- ZrTiCr2Fe2 in Cm: r2SCAN 4d-projected local density of states at the Fermi level per eV per zirconium atom 0.46, 3d-projected local density of states at the Fermi level per eV per titanium atom 0.48, 3d-projected local density of states at the Fermi level per eV per chromium atom 0.64, 3d-projected local density of states at the Fermi level per eV per iron atom 0.42
- Ba3Ru2TaO9 in P63/mmc: r2SCAN 5d-projected local density of states at the Fermi level per eV per barium atom 0.040, 4d-projected local density of states at the Fermi level per eV per ruthenium atom 1.06, 5d-projected local density of states at the Fermi level per eV per tantalum atom 0.040, 2p-projected local density of states at the Fermi level per eV per oxygen atom 0.13
- Ag2Au2Zn7 in Imm2: r2SCAN 4d-projected local density of states at the Fermi level per eV per silver atom 0.032, 5d-projected local density of states at the Fermi level per eV per gold atom 0.044, 3d-projected local density of states at the Fermi level per eV per zinc atom 0.004
- Ca2Co2Ge2N in C2/m: r2SCAN 3d-projected local density of states at the Fermi level per eV per calcium atom 0.21, 3d-projected local density of states at the Fermi level per eV per cobalt atom 0.83, 4s-projected local density of states at the Fermi level per eV per germanium atom 0.022, 4p-projected local density of states at the Fermi level per eV per germanium atom 0.30, 2p-projected local density of states at the Fermi level per eV per nitrogen atom 0.27
- Mg14MnCu in P-6m2: r2SCAN 3d-projected local density of states at the Fermi level per eV per manganese atom 0.81, 3d-projected local density of states at the Fermi level per eV per copper atom 0.055
- LaAu9Bi2 in R-3m: r2SCAN 5d-projected local density of states at the Fermi level per eV per lanthanum atom 1.09, 4f-projected local density of states at the Fermi level per eV per lanthanum atom 0.11, 5d-projected local density of states at the Fermi level per eV per gold atom 0.094, 6s-projected local density of states at the Fermi level per eV per bismuth atom 0.020, 6p-projected local density of states at the Fermi level per eV per bismuth atom 0.49
- Ta4Nb3Pt in P4/mmm: r2SCAN 5d-projected local density of states at the Fermi level per eV per tantalum atom 0.51, 4d-projected local density of states at the Fermi level per eV per niobium atom 0.61, 5d-projected local density of states at the Fermi level per eV per platinum atom 0.18
- LaRuPd2Al4 in R-3m: r2SCAN 5d-projected local density of states at the Fermi level per eV per lanthanum atom 0.95, 4f-projected local density of states at the Fermi level per eV per lanthanum atom 0.14, 4d-projected local density of states at the Fermi level per eV per ruthenium atom 0.51, 4d-projected local density of states at the Fermi level per eV per palladium atom 0.19, 3p-projected local density of states at the Fermi level per eV per aluminum atom 0.31
- La2PdAu3Si4 in P-4m2: r2SCAN 5d-projected local density of states at the Fermi level per eV per lanthanum atom 0.54, 4f-projected local density of states at the Fermi level per eV per lanthanum atom 0.11, 4d-projected local density of states at the Fermi level per eV per palladium atom 0.29, 5d-projected local density of states at the Fermi level per eV per gold atom 0.12, 3p-projected local density of states at the Fermi level per eV per silicon atom 0.36
- Ba2Ag3Sn5 in P-4m2: r2SCAN 5d-projected local density of states at the Fermi level per eV per barium atom 0.36, 4d-projected local density of states at the Fermi level per eV per silver atom 0.033, 5s-projected local density of states at the Fermi level per eV per tin atom 0.059, 5p-projected local density of states at the Fermi level per eV per tin atom 0.32
- Sc2Ru3Ga3 in Pmmm: r2SCAN 3d-projected local density of states at the Fermi level per eV per scandium atom 0.37, 4d-projected local density of states at the Fermi level per eV per ruthenium atom 0.62, 4s-projected local density of states at the Fermi level per eV per gallium atom 0.059, 4p-projected local density of states at the Fermi level per eV per gallium atom 0.22
- PdPtAg in P3m1: r2SCAN 4d-projected local density of states at the Fermi level per eV per palladium atom 1.59, 5d-projected local density of states at the Fermi level per eV per platinum atom 1.10, 4d-projected local density of states at the Fermi level per eV per silver atom 0.12
- CaNi6Sn6 in Immm: r2SCAN 3d-projected local density of states at the Fermi level per eV per calcium atom 0.59, 3d-projected local density of states at the Fermi level per eV per nickel atom 0.73, 5s-projected local density of states at the Fermi level per eV per tin atom 0.079, 5p-projected local density of states at the Fermi level per eV per tin atom 0.33
- La4RhTe3 in P2/c: r²SCAN+rVV10 5d-projected local density of states at the Fermi level per eV per lanthanum atom 0.84, 4f-projected local density of states at the Fermi level per eV per lanthanum atom 0.074, 4d-projected local density of states at the Fermi level per eV per rhodium atom 0.15, 5s-projected local density of states at the Fermi level per eV per tellurium atom 0.005, 5p-projected local density of states at the Fermi level per eV per tellurium atom 0.062
- IrPtZnGa in Pmmm: r2SCAN 5d-projected local density of states at the Fermi level per eV per iridium atom 0.50, 5d-projected local density of states at the Fermi level per eV per platinum atom 0.13, 3d-projected local density of states at the Fermi level per eV per zinc atom 0.010, 4s-projected local density of states at the Fermi level per eV per gallium atom 0.062, 4p-projected local density of states at the Fermi level per eV per gallium atom 0.16
- HfNbB2 in Amm2: r2SCAN 5d-projected local density of states at the Fermi level per eV per hafnium atom 0.48, 4d-projected local density of states at the Fermi level per eV per niobium atom 0.63, 2p-projected local density of states at the Fermi level per eV per boron atom 0.076
- KCr2O4 in P2/m: r²SCAN+U 3d-projected local density of states at the Fermi level per eV per chromium atom 0.81, 2p-projected local density of states at the Fermi level per eV per oxygen atom 0.28
- TaNbIr2 in P4/mmm: r2SCAN 5d-projected local density of states at the Fermi level per eV per tantalum atom 0.79, 4d-projected local density of states at the Fermi level per eV per niobium atom 0.93, 5d-projected local density of states at the Fermi level per eV per iridium atom 0.38
- Mg2Pd4InSn in R-3m: r2SCAN 4d-projected local density of states at the Fermi level per eV per palladium atom 0.21, 5s-projected local density of states at the Fermi level per eV per indium atom 0.079, 5p-projected local density of states at the Fermi level per eV per indium atom 0.51, 5s-projected local density of states at the Fermi level per eV per tin atom 0.084, 5p-projected local density of states at the Fermi level per eV per tin atom 0.51
- ZrTi2S in Pnma: r2SCAN 4d-projected local density of states at the Fermi level per eV per zirconium atom 0.49, 3d-projected local density of states at the Fermi level per eV per titanium atom 0.68, 3p-projected local density of states at the Fermi level per eV per sulfur atom 0.031
- Cu4Au5Al in P4/mmm: r2SCAN 3d-projected local density of states at the Fermi level per eV per copper atom 0.11, 5d-projected local density of states at the Fermi level per eV per gold atom 0.080, 3p-projected local density of states at the Fermi level per eV per aluminum atom 0.29
- Sr6IrZn in C2/m: r²SCAN+rVV10 4d-projected local density of states at the Fermi level per eV per strontium atom 0.61, 5d-projected local density of states at the Fermi level per eV per iridium atom 0.14, 3d-projected local density of states at the Fermi level per eV per zinc atom 0.002
- LaCu10In in Pmmm: r2SCAN 5d-projected local density of states at the Fermi level per eV per lanthanum atom 0.95, 4f-projected local density of states at the Fermi level per eV per lanthanum atom 0.089, 3d-projected local density of states at the Fermi level per eV per copper atom 0.10, 5s-projected local density of states at the Fermi level per eV per indium atom 0.12, 5p-projected local density of states at the Fermi level per eV per indium atom 0.74
- Ca2AgAl in P4/mmm: r2SCAN 3d-projected local density of states at the Fermi level per eV per calcium atom 0.48, 4d-projected local density of states at the Fermi level per eV per silver atom 0.054, 3p-projected local density of states at the Fermi level per eV per aluminum atom 0.92
- CaMgBi3 in Pbcm: r²SCAN+rVV10 3d-projected local density of states at the Fermi level per eV per calcium atom 0.39, 6s-projected local density of states at the Fermi level per eV per bismuth atom 0.029, 6p-projected local density of states at the Fermi level per eV per bismuth atom 0.57
- Ba2Pd4In3Bi in P-4m2: r2SCAN 5d-projected local density of states at the Fermi level per eV per barium atom 0.39, 4d-projected local density of states at the Fermi level per eV per palladium atom 0.18, 5s-projected local density of states at the Fermi level per eV per indium atom 0.079, 5p-projected local density of states at the Fermi level per eV per indium atom 0.54, 6s-projected local density of states at the Fermi level per eV per bismuth atom 0.033, 6p-projected local density of states at the Fermi level per eV per bismuth atom 0.41
- Hf4Co2In5 in P2/m: r2SCAN 5d-projected local density of states at the Fermi level per eV per hafnium atom 0.40, 3d-projected local density of states at the Fermi level per eV per cobalt atom 0.24, 5s-projected local density of states at the Fermi level per eV per indium atom 0.015, 5p-projected local density of states at the Fermi level per eV per indium atom 0.15
- Fe3GaAs in P-6m2: r2SCAN 3d-projected local density of states at the Fermi level per eV per iron atom 0.62, 4s-projected local density of states at the Fermi level per eV per gallium atom 0.041, 4p-projected local density of states at the Fermi level per eV per gallium atom 0.19, 4s-projected local density of states at the Fermi level per eV per arsenic atom 0.026, 4p-projected local density of states at the Fermi level per eV per arsenic atom 0.27
- Mo3PdPtN in P213: r2SCAN 4d-projected local density of states at the Fermi level per eV per molybdenum atom 0.30, 4d-projected local density of states at the Fermi level per eV per palladium atom 0.13, 5d-projected local density of states at the Fermi level per eV per platinum atom 0.17, 2p-projected local density of states at the Fermi level per eV per nitrogen atom 0.063
- VRhPd in Cmcm: r2SCAN 3d-projected local density of states at the Fermi level per eV per vanadium atom 1.08, 4d-projected local density of states at the Fermi level per eV per rhodium atom 0.43, 4d-projected local density of states at the Fermi level per eV per palladium atom 0.29
- La2Te in I4/mmm: r²SCAN+rVV10 5d-projected local density of states at the Fermi level per eV per lanthanum atom 1.03, 4f-projected local density of states at the Fermi level per eV per lanthanum atom 0.13, 5s-projected local density of states at the Fermi level per eV per tellurium atom 0.009, 5p-projected local density of states at the Fermi level per eV per tellurium atom 0.056
- Sr2Cu5Ga4 in Fmmm: r2SCAN 4d-projected local density of states at the Fermi level per eV per strontium atom 0.49, 3d-projected local density of states at the Fermi level per eV per copper atom 0.089, 4s-projected local density of states at the Fermi level per eV per gallium atom 0.047, 4p-projected local density of states at the Fermi level per eV per gallium atom 0.49